Q: What does r²SCAN give for NbRuVW (space group F-43m, no. 216)?
A: The isotropic Poisson ratio (VRH) is 0.301, the longitudinal wave speed c_L in a polycrystal is 5.902 km/s, the transverse acoustic velocity v_T in polycrystalline form is 3.147 km/s and the Debye temperature derived from elastic moduli is 423.7 K.

Task: estimate the r²SCAN result for CrB-type CaSi.
Answer: Im ε_inter at ħω = 3 eV 11 and Im ε_inter at ħω = 5 eV 7.1

Q: What does r²SCAN give for CLa2Si2W2 (space group C2/m, no. 12)?
A: The La 5d orbital occupancy per atom is 2.2, the La 4f orbital occupancy per atom is 0.2, the mean energy of the filled lanthanum 4f states measured from the Fermi level is -1.98 eV, the W 5d orbital occupancy per atom is 4.9, the mean energy of the filled tungsten 5d states measured from the Fermi level is -2.63 eV and the Si 3p orbital occupancy per atom is 2.9.

Q: What does r²SCAN give for Cu5Ga5Y2 (space group Pmmm, no. 47)?
A: The atomic volume is 16.0 A^3/atom.

Q: What does r2SCAN+rVV10 give for amorphous Ta51Ti31Al18 oxide (remark: a learned potential made the glass)?
A: The ρ is 5.932 g cm⁻³, the Young modulus is 96.355 GPa, the average number of nearest neighbors per cation is 5.283, the average bond distance is 1.918 Å and the formation energy E_f is -3.121 eV per atom.

Q: What does r²SCAN give for Ni2SbSn (space group P-6m2, no. 187)?
A: The cell parameter a is 3.938 Å, the cell parameter along the c axis is 5.061 Å, the mass density is 8.742 g cm⁻³ and the mean nearest-neighbour distance is 2.552 Å.

Task: estimate the PET-MAD-S 1.6 (machine-learned potential) result for AgZn2Zr3 (space group P4/mmm, no. 123).
Answer: elastic stiffness constant C44 54.71 GPa, isotropic Poisson ratio (VRH) 0.396, longitudinal wave speed c_L in a polycrystal 4.288 km/s, transverse acoustic velocity v_T in polycrystalline form 1.778 km/s and Debye temperature derived from elastic moduli 224.9 K

Q: What does r2SCAN+rVV10 give for F5Nb (space group Pnma, no. 62)?
A: The hole eff. mass (c direction) is 12 m_0 and the m_h* (∥ b) is 25 m_0.

Q: What does PET-OMat-S (machine-learned potential) give for LaNi2B2C (space group I4/mmm)?
A: The lowest zone-centre optic mode frequency (negative when imaginary) is 152.5 1/cm.

Task: estimate the r²SCAN result for Ti3Rh2 (space group P4/mmm).
Answer: Ti 3d orbital occupancy per atom 2.8, mean energy of the filled titanium 3d states measured from the Fermi level -2.10 eV, Rh 4d orbital occupancy per atom 8.3 and mean energy of the filled rhodium 4d states measured from the Fermi level -3.61 eV

Q: What does r2SCAN+rVV10 shifted to the HSE06 gap give for I2S2Ti (space group C2/m, no. 12)?
A: The computed onset energy in excess of the band gap E_g is 0.11 eV, the direct absorption onset at α = 10 μm⁻¹ is 1.79 eV, the coefficient of direct absorption for 589 nm light is 9.2 per μm and the limiting efficiency of a 0.5-micrometre-thick solar cell based on the direct absorption spectrum is 26.3 %.

Q: What does GGA-PBEsol give for zirconium at the titanium position (Zr_Ti) in O3Ti2 (space group Immm, no. 71) (7.14% Zr)?
A: The D(E) averaged from about 0.4 eV below to about 0.4 eV above E_F is 0.447 states/eV per atom.

Q: What does r2SCAN+rVV10 give for P42/mnm RuO2(101) on I41/a BaWO4(101)?
A: The shortest nearest-neighbor distance across the interface is 2.19 Å and the interface dipole Δ is 1.98 eV.

Q: What does r²SCAN give for a neutral vacancy on the barium sublattice (V_Ba) in barium tetragermanate-type BaO9Si4 (space group P321, no. 150) (Ba-rich)?
A: The formation energy E_f is 11.53 eV.

Q: What does HSE give for a nitrogen–arsenic defect pair (N_Ge–As_Ge) in Ge-I?
A: The binding energy of the complex (positive means attraction) for p-type limit, E_F = E_v is 0.49 eV, the binding energy of the complex (positive means attraction) for E_F = E_v + E_g/2 is 1.17 eV, the binding energy of the complex (positive means attraction) for n-type limit, E_F = E_c is 1.17 eV and the binding energy of the complex (positive means attraction) for neutral pair from neutral constituents is 1.54 eV.

Task: estimate the r2SCAN shifted to the HSE06 gap result for BaCaZr2O6 (space group Imm2).
Answer: direct absorption onset at α = 1 μm⁻¹ 5.47 eV, computed onset energy in excess of the band gap E_g 0.22 eV, direct absorption onset at α = 10 μm⁻¹ 5.78 eV, coefficient of direct absorption for 589 nm light 0.00 per μm and limiting efficiency of a 0.5-micrometre-thick solar cell based on the direct absorption spectrum 0.0 %

Q: What does vdW-DF-cx give for Ga3Mn2Ni (space group P4/mmm, no. 123)?
A: The net spin moment is 0.73 μB/atom.

Task: estimate the r²SCAN result for GeNi3 (space group P63/mmc, no. 194) (remark: metallic, and in good metals electrons carry most of the heat).
Answer: electronic contribution to the thermal conductivity at room temperature (Wiedemann–Franz law) 55 W m-1 K-1, Pugh's ratio B/G 2.95, longitudinal speed of sound 5.78 km/s, S-wave velocity V_S 2.79 km/s, Debye sound velocity v_D 3.14 km/s, Debye temperature (Θ_D) 420 K and κ_L,min 1.3 W m-1 K-1

Task: estimate the r2SCAN+SOC result for electrons in KY2CuS4 (space group Cmcm).
Answer: Seebeck coefficient (1e+18 cm⁻³ doping, 300 K) -490 μV K⁻¹, Seebeck coefficient (1e+19 cm⁻³ doping, 300 K) -295 μV K⁻¹, Seebeck coefficient (1e+20 cm⁻³ doping, 300 K) -123 μV K⁻¹ and Seebeck coefficient (1e+21 cm⁻³ doping, 300 K) -25 μV K⁻¹

Q: What does GGA-PBEsol give for chalcopyrite ZnSnP2 (space group I-42d)?
A: The atomic volume is 22.3 A^3/atom.

Q: What does r²SCAN give for FrGa3 (space group I-4m2, no. 119)?
A: The m_e* (DOS) is 0.37 m_0, the effective density of states in the conduction band at room temperature is 5.7e+18 cm⁻³, the energy offset of the second conduction band from the first is 0.69 eV, the hole mass is 0.26 m_0, the density of states effective mass of holes is 1.2 m_0 and the effective density of states in the valence band at room temperature is 3.4e+19 cm⁻³.

Task: estimate the r²SCAN result for Ba3Sr3AgIn2 (space group P-62m).
Answer: net spin moment 0.15 μB/atom

Q: What does HSE give for PdTa6V2 (space group Immm, no. 71)?
A: The D(E) averaged from about 0.2 eV below to about 0.2 eV above E_F is 0.637 states/eV per atom.

Q: What does r²SCAN give for Zn6Sb (space group P4/mmm) (remark: elastically unstable)?
A: The C11 is 121 GPa, the C12 is 23.7 GPa, the C13 is 60.8 GPa, the C33 is 131 GPa, the C44 is 12.8 GPa and the C66 is -8.1 GPa.